Computed values

| Crystal | Symmetry | Theory | E$_f$ [eV/atom] | experiment |
|---|---|---|---|---|
| YbZnAlH | P4/nmm, no. 129 | r²SCAN | -0.46 | - |
| In3P2As | P3m1 | PET-OMAD-S (machine-learned potential) | -0.20 | - |
| Hg$_2$Si$_2$O$_5$ | C2, no. 5 | HSE | -2.02 | - |
| La$_2$Ni$_2$Cd | P4/mbm, no. 127 | r2SCAN+rVV10 | -0.32 | - |
| TiS$_2$ (titanium(IV) sulfide) | P$\bar{3}$m1, no. 164 | r²SCAN | -1.48 | TiS2 (hexagonal, P-3m1): formation enthalpy = -407.1 kJ/mol (298 K) |
| Na$_2$LiAlF$_6$ | P2$_1$/c, no. 14 | PBE0 | -3.31 | - |
| δ-aluminium oxyhydroxide | Pmn2$_1$, no. 31 | r²SCAN | -2.46 | Al2O3(H2O) (boehmite, Cmcm): formation enthalpy = -1975.4 kJ/mol (298 K) |
| GaAl$_2$NP$_2$ | P3m1, no. 156 | PET-MAD-S 1.6 (machine-learned potential) | -0.58 | - |